Simulation summary

Within r2SCAN, defect chalcopyrite HgGa₂S₄ (remark: signs depend on the cell's orientation) is found to have a lattice-mediated part of the Pockels coefficient r41 of -2.27 pm/V, a lattice-mediated part of the Pockels coefficient r63 of -2.14 pm/V, a lattice-mediated part of the Pockels coefficient r51 of 0.30 pm/V and a lattice-mediated part of the Pockels coefficient r13 of 0.21 pm/V.
Within r²SCAN+U+rVV10, Tl2CaMnBr6 (space group R-3) is found to have an avg. Bader charge (Tl) of 0.73 e, an avg. Bader charge (Ca) of 1.55 e, an avg. Bader charge (Mn) of 1.38 e and an avg. Bader charge (Br) of -0.73 e.
rhombohedral Ga₅Al₃N₈ (gallium aluminum nitride) (space group R3m) was studied in r2SCAN, where its hole effective mass m_h* harmonically averaged over directions equals 0.615 m0.
tetragonal intermetallic Pt₈Sn (space group I4/mmm) (ε_biax = +1.6% in the (110) plane) was studied in LDA, where its DOS within ~0.2 eV of E_F equals 1.047 states/eV per atom.
P4/nmm SrHCl(001) on P4/nmm SnO(001) was studied in r²SCAN+rVV10 with HSE06 band edges, where its valence band lineup (SrHCl measured from SnO) equals -2.31 eV and its conduction band lineup (SrHCl measured from SnO) equals 2.49 eV.
Within r2SCAN, the (311) surface of TiTaSi (space group Fmmm) is found to have a surface formation energy of 2.53 J m⁻².
Magnéli phase V₄O₇ was studied in HSEsol, where its maximum magnetic moment on an individual atom equals 1.39 μB, its magnetization equals 0.65 T and its magnetic energy difference ΔE = E_other − E_FM (lowest-energy other order) equals 7 meV per magnetic atom.
Ba3CdTa2O9 (space group P-3m1) was studied in r2SCAN, where its ratio of bulk modulus to shear modulus equals 1.98, its speed of sound (longitudinal) equals 5.59 km s⁻¹, its S-wave velocity V_S equals 3.07 km s⁻¹, its v_m equals 3.42 km s⁻¹, its T_Debye equals 417 K and its lower limit of lattice thermal conductivity equals 1.1 W/(m·K).
orthorhombic intermetallic LaIrPtAl₅ (space group Imm2) was studied in r2SCAN (remark: metallic, and in good metals electrons carry most of the heat), where its ratio of bulk modulus to shear modulus equals 1.83, its speed of sound (longitudinal) equals 4.93 km s⁻¹, its S-wave velocity V_S equals 2.77 km s⁻¹, its v_m equals 3.08 km s⁻¹, its T_Debye equals 346 K and its lower limit of lattice thermal conductivity equals 0.83 W/(m·K).
Li4InTcO6 (space group C2) was studied in r²SCAN shifted to the HSE06 gap, where its real part of the refractive index at 589 nm with the electric field 28° off the a axis equals 2.86, its real part of the refractive index at 589 nm with the electric field 35° off the b axis equals 0.78 and its refractive index (589 nm, 36° from c) equals 1.42.
Within r2SCAN, orthorhombic intermetallic YInGaSn (space group Pmmm) is found to have a DOS at the Fermi level (SOC included) of 0.39 per eV per atom.
hexagonal Ca₂Mg₂CuP₃ (calcium magnesium copper phosphide) (space group P6₃/mmc) was studied in r2SCAN, where its electron occupation of the 3d subshell per copper atom equals 9.8, its DOS-weighted average of E − E_VBM over occupied Cu 3d states equals -3.10 eV, its electron occupation of the 3p subshell per phosphorus atom equals 4.9 and its DOS-weighted average of E − E_VBM over occupied P 3p states equals -2.90 eV.
Within PET-MAD-S 1.6 (machine-learned potential), orthorhombic ZrGe (zirconium germanide) (space group Pnma) is found to have a minimum optical phonon frequency ω_min at the Γ point (imaginary modes negative) of 97.65 cm⁻¹.
Within r2SCAN, the (101) face of tetragonal Sc₂Fe₃Si₅ (scandium iron silicide) (space group P4/mnc) (ScSi termination above Si) is found to have a local moment on the iron atoms nearest the surface of 1.74 μB.
Within HSE06, monoclinic AgGeSeS₂ (space group C2/m) is found to have a magnitude of the largest Se magnetic moment within atomic spheres of 0.22 μB, a magnitude of the largest Ag magnetic moment within atomic spheres of 0.21 μB and a magnitude of the largest S magnetic moment within atomic spheres of 0.13 μB.
orthorhombic Zn₅CN₂ (space group P222₁) was studied in r²SCAN+rVV10, where its E_form equals -0.03 eV/atom.
Within r²SCAN with HSE06 band edges, Se vacancy in YSiSe3 (space group P21/c) (site 4e at 0.28 0.69 0.93, in the growth that favours it most) (remark: further charges may be stable) is found to have a defect formation energy E^f for a mid-gap Fermi level of 1.61 eV.
Within r2SCAN, monoclinic Li₂Mg₃PuO₆ (lithium magnesium plutonium oxide) (space group C2/m) is found to have a magnetization of 0.38 T.
cubic intermetallic Hf₄NiPd₇Sn₄ (space group P4̄3m) was studied in HSE06, where its DOS within ~0.4 eV of E_F equals 0.286 states/eV per atom.
Conduction electrons in α-SnSe was studied in HSE06+SOC, where its Seebeck coefficient at 900 K and a carrier concentration of 1e+18 cm⁻³ equals -576 μV/K, its Seebeck coefficient at 900 K and a carrier concentration of 1e+19 cm⁻³ equals -396 μV/K, its Seebeck coefficient at 900 K and a carrier concentration of 1e+20 cm⁻³ equals -230 μV/K and its Seebeck coefficient at 900 K and a carrier concentration of 1e+21 cm⁻³ equals -98 μV/K.
Within r²SCAN+rVV10, monoclinic La₄N₂S₃ (space group C2/m) (at a temperature of 300 K) is found to have a lattice contribution to the thermal conductivity parallel to a of 4.7 W/(m·K), a lattice contribution to the b-axis thermal conductivity of 8.7 W/(m·K) and a lattice thermal conductivity along the c axis of 6.0 W/(m·K).
Within r2SCAN, VCo4Ga3 (space group I4/mmm) is found to have a mean atomic volume of 11.7 Å³/atom.
Within rVV10, monoclinic CaMgTl₂I₆ (calcium magnesium thallium iodide) (space group Pm) is found to have an effective mass of electrons of 0.56 m0.
Substitutional Cl on the Te site (ClTe) in cubic ZnTe (zinc telluride) (space group F4̄3m) was studied in r2SCAN (remark: the host may rearrange around Cl_Te(-1)), where its metastable (0/−1) level relative to the valence band maximum equals 0.93 eV.